DFT results

Calculations on PbAs₂O₆ (space group No. 162) with r2SCAN yield a high-frequency dielectric constant of 4.12, an ε0 − ε∞ of 14.4, an index of refraction (n) of 2.03, a Δn of 0.001, a reflectance R (hν < Eg) of 0.115 and an αe of 13.9 Å³ per formula unit. In experiments on it, the refractive index is 2.2 (mean index, visible light).

Calculations on In₂HfF₆ (space group No. 164) with r2SCAN and r2SCAN+rVV10 (remark: has imaginary modes) yield a high-frequency dielectric constant of 3.84, an ε0 − ε∞ of 6.15, an index of refraction (n) of 1.96, a Δn of 0.468, a reflectance R (hν < Eg) of 0.105 and an αe of 21.0 Å³ per formula unit.

Calculations on elpasolite K₂NaFeF₆ with HSE06 yield a high-frequency dielectric constant of 2.06, an index of refraction (n) of 1.44, a Δn of 0.000, a reflectance R (hν < Eg) of 0.032 and an αe of 8.88 Å³ per formula unit.

With HSE06, we obtain for KY₂CuS₄ (space group No. 63) a high-frequency dielectric constant of 5.35, an index of refraction (n) of 2.31, a Δn of 0.175, a reflectance R (hν < Eg) of 0.157 and an αe of 25.7 Å³ per formula unit.

Calculations on BaAu₂F₁₂ (space group No. 215) with HSE06 yield a high-frequency dielectric constant of 2.25, an index of refraction (n) of 1.50, a Δn of 0.000, a reflectance R (hν < Eg) of 0.040 and an αe of 19.0 Å³ per formula unit.

Calculations on K₃VO₄ (space group No. 121) with HSE06 yield a high-frequency dielectric constant of 2.41, an index of refraction (n) of 1.55, a Δn of 0.002, a reflectance R (hν < Eg) of 0.047 and an αe of 12.3 Å³ per formula unit.

With r2SCAN+U and HSE06, we obtain for pyrochlore Tm₂Mn₂O₇ a high-frequency dielectric constant of 6.08, an ε0 − ε∞ of 13.2, an index of refraction (n) of 2.47, a Δn of 0.000, a reflectance R (hν < Eg) of 0.179 and an αe of 17.7 Å³ per formula unit.

With HSE06, we obtain for InTeSe (space group P21/c) a high-frequency dielectric constant of 11.6, an index of refraction (n) of 3.40, a Δn of 1.085, a reflectance R (hν < Eg) of 0.297 and an αe of 17.1 Å³ per formula unit.

Calculations on NiCoP₂O₇ (space group No. 5) with HSE06 yield a high-frequency dielectric constant of 3.08, an index of refraction (n) of 1.76, a Δn of 0.023, a reflectance R (hν < Eg) of 0.075 and an αe of 11.5 Å³ per formula unit.

Calculations on KYbP₂O₇ (space group No. 14) with HSE06 yield a high-frequency dielectric constant of 2.40, an index of refraction (n) of 1.55, a Δn of 0.023, a reflectance R (hν < Eg) of 0.046 and an αe of 12.8 Å³ per formula unit.

Calculations on Na₃OsH₇ (space group No. 136) with HSE06 yield a high-frequency dielectric constant of 3.08, an index of refraction (n) of 1.76, a Δn of 0.014, a reflectance R (hν < Eg) of 0.075 and an αe of 11.6 Å³ per formula unit.

With HSE06, we obtain for BaCu2Se2 (space group I4/mmm) a high-frequency dielectric constant of 7.82, an index of refraction (n) of 2.80, a Δn of 0.002, a reflectance R (hν < Eg) of 0.224 and an αe of 17.8 Å³ per formula unit.

With r2SCAN, we obtain for Bi2O2(SeO4) (space group Ccce) a high-frequency dielectric constant of 5.10, an ε0 − ε∞ of 41.9, an index of refraction (n) of 2.26, a Δn of 0.052, a reflectance R (hν < Eg) of 0.149 and an αe of 17.3 Å³ per formula unit.

With HSE06, we obtain for BaLa₂O₄ (space group No. 227) a high-frequency dielectric constant of 3.45, an index of refraction (n) of 1.86, a Δn of 0.000, a reflectance R (hν < Eg) of 0.090 and an αe of 15.5 Å³ per formula unit.

Calculations on AgCrTiS₄ (space group No. 8) with r2SCAN and PBEsol+U yield a high-frequency dielectric constant of 17.0, an ε0 − ε∞ of 43.9, an index of refraction (n) of 4.13, a Δn of 0.875, a reflectance R (hν < Eg) of 0.372 and an αe of 26.6 Å³ per formula unit.

With r2SCAN and r2SCAN+rVV10, we obtain for Ba₃Ag₂Te₄ (space group No. 12) a high-frequency dielectric constant of 7.05, an ε0 − ε∞ of 7.13, an index of refraction (n) of 2.65, a Δn of 0.058, a reflectance R (hν < Eg) of 0.205 and an αe of 49.5 Å³ per formula unit.

Calculations on beta-BaZn₂P₂ with r2SCAN yield a high-frequency dielectric constant of 10.7, an ε0 − ε∞ of 19.2, an index of refraction (n) of 3.26, a Δn of 0.267, a reflectance R (hν < Eg) of 0.282 and an αe of 19.4 Å³ per formula unit.

Calculations on Cs₂ReCl₆ (space group No. 225) with HSE06 yield a high-frequency dielectric constant of 3.01, an index of refraction (n) of 1.74, a Δn of 0.000, a reflectance R (hν < Eg) of 0.072 and an αe of 25.2 Å³ per formula unit.

Calculations on TmAgP₂Se₆ (space group No. 163) with HSE06 yield a high-frequency dielectric constant of 6.49, an index of refraction (n) of 2.55, a Δn of 0.418, a reflectance R (hν < Eg) of 0.190 and an αe of 38.7 Å³ per formula unit.

Calculations on SrMg₂MoN₄ (space group No. 31) with r2SCAN yield a high-frequency dielectric constant of 5.00, an ε0 − ε∞ of 5.67, an index of refraction (n) of 2.23, a Δn of 0.043, a reflectance R (hν < Eg) of 0.146 and an αe of 15.9 Å³ per formula unit.

Calculations on BiNbO₄ (space group No. 9) with r2SCANh yield a high-frequency dielectric constant of 5.36, a frequency of the lowest-lying optic mode at the zone centre of 44 cm-1 and a max. Gamma-point phonon frequency (incl. LO/TO splitting) of 956 cm-1.

Calculations on Tl(IO₃)₃ (space group No. 148) with HSE06 yield a high-frequency dielectric constant of 4.02, an index of refraction (n) of 2.00, a Δn of 0.170, a reflectance R (hν < Eg) of 0.112 and an αe of 23.6 Å³ per formula unit.

With HSE06, we obtain for CuAlTe2 (space group I-42d) a high-frequency dielectric constant of 7.80, an index of refraction (n) of 2.79, a Δn of 0.002, a reflectance R (hν < Eg) of 0.224 and an αe of 17.9 Å³ per formula unit. When it is measured, the refractive index is 3.3 (chalcopyrite).

Calculations on Cu2O (space group Fd-3m) with r2SCAN yield a high-frequency dielectric constant of 3.21, an ε0 − ε∞ of 0.11, an index of refraction (n) of 1.79, a Δn of 0.000, a reflectance R (hν < Eg) of 0.081 and an αe of 7.44 Å³ per formula unit. In the lab, Cu2O (Pn-3m) shows an electronic permittivity of 6.46. In the lab, Cu2O (cuprite, Pn-3m) shows a refractive index of 2.849 (298 K, red light).